First-principles data

We ran PBEsol on Y2ZrAg3 (space group P-3m1) and found that its mean density of states in a window of roughly ±0.2 eV centred on E_F is 1.200 states/eV per atom, its Voigt–Reuss–Hill shear modulus is 21.30 GPa, its E_Hill is 59.06 GPa, its elastic stiffness constant C11 is 127.9 GPa, its elastic stiffness constant C12 is 71.09 GPa and its elastic stiffness constant C13 is 62.30 GPa. When Ni8 Sc3 Y1 (space group P3m1) is calculated with r2SCAN, the volume-normalized absorption cross section of a small nanosphere in water (400–700 nm) is 15 μm²/μm³ and the volume-normalized absorption cross section of a small nanosphere in water (700–1350 nm) is 4.0 μm²/μm³. When Mg3Cd2HgS6 (space group P3m1) is calculated with LDA, the conduction-band effective mass is 0.14 m0. When Hf2 In1 Mg1 (space group P4/mmm) is calculated with r2SCAN, the magnitude of the Hf quadrupole coupling constant is 1203 MHz, the highest nuclear quadrupole resonance frequency of hafnium is 256 MHz, the principal EFG component V_zz at the In site is -7.27 ×10²¹ V/m², the electric field gradient asymmetry η at the indium nucleus is 0.00, the magnitude of the In quadrupole coupling constant is 136 MHz and the highest nuclear quadrupole resonance frequency of indium is 22.6 MHz.